Simulation summary

At the r2SCAN level, Cd1 Lu1 Sc1 (#194) shows a net magnetic moment of 0.00 μB per formula unit.

According to r2SCAN, Co1 Na1 S2 (#164) has a net magnetic moment of 0.00 μB per formula unit.

At the r2SCAN level, MnVO3 (Cc) shows a net magnetic moment of 6.0 μB per formula unit.

At the PBE level, Al1 Hf3 Ni2 (#227) shows a net magnetic moment of 0.00 μB per formula unit.

At the r2SCAN level, Mo1 Ta3 (#71) shows a net magnetic moment of 0.00 μB per formula unit.

At the r2SCAN+D4 level, Nb2 Te1 (#129) shows a net magnetic moment of 0.00 μB per formula unit.

At the PBE level, EuAl2Si2 (P-3m1) shows a net magnetic moment of 6.87 μB per formula unit.

According to r2SCAN+D4, Ta2 Te3 (#12) has a net magnetic moment of 0.00 μB per formula unit.

According to PBE, Rh1 Ti2 (#139) has a net magnetic moment of 0.00 μB per formula unit.

According to r2SCAN, Ni1 Si1 V1 (#216) (remark: another spin order may be lower) has a net magnetic moment of 1.00 μB per formula unit.

According to HSE06+D3, Cd1 Ge1 In2 N4 (#121) has a net magnetic moment of 0.00 μB per formula unit.

According to RPBE, CoAl2O4 (cobalt aluminate) (#227) (remark: not the ground state) has a net magnetic moment of 3.00 μB per formula unit.

At the r2SCAN level, SrHf12C3N12 (C2/m) shows a net magnetic moment of 0.00 μB per formula unit.

At the r2SCAN level, Hf2 S3 (#12) shows a net magnetic moment of 0.00 μB per formula unit.

At the r2SCAN level, TiAl3B8 (P6/mmm) shows a net magnetic moment of 0.00 μB per formula unit.

At the HSE06 level, α-VIr (#65) (remark: in its own antiferromagnetic order) shows a net magnetic moment of 0.00 μB per formula unit.